Within EAM (force field), CoAu (space group P4/mmm) is found to have a unit-cell volume of 28.05 Å³ and a number of atoms in the cell of 2.

Within PBEsol, InGa4ScN6 (space group Cm) is found to have a unit-cell volume of 298.6 Å³ and a number of formula units Z of 2.

hcp Tl was studied in r2SCAN, where its unit-cell volume equals 60.20 Å³ and its number of atoms in the cell equals 2.

YNiBC (space group #129) was studied in PBEsol, where its unit-cell volume equals 94.08 Å³, its number of formula units Z equals 2 and its volume per atom equals 11.76 Å³.